Simulation summary

## ordered Mg2.5Zn0.5Sb2 in Pm
derived from AMSET without the carriers' screening of phonons (r2SCAN's bands fitted to HSE06's, with spin-orbit coupling), and from the phonons' Boltzmann equation (r2SCAN) results
peak n-type ZT at room temperature with the calculated lattice thermal conductivity: 0.23